formula, theory, result
cubic HoNiSb(110) deposited on cubic PbSe(110), r²SCAN+rVV10, W_sep 2.03 J m⁻²; smallest cross-interface atomic separation 2.50 Å
cubic PtAs2(100) deposited on cubic ZnFe2O4(100), r²SCAN+rVV10, W_sep 1.80 J m⁻²; smallest cross-interface atomic separation 1.80 Å; dipole potential step across the interface -1.60 eV